Within diffusion Monte Carlo on cohesion (with LDA's fixed nodes, against r²SCAN+rVV10), Sb₄SiSe₈ (F-43m) is found to have a DMC correction to E_coh of -0.20 eV atom⁻¹.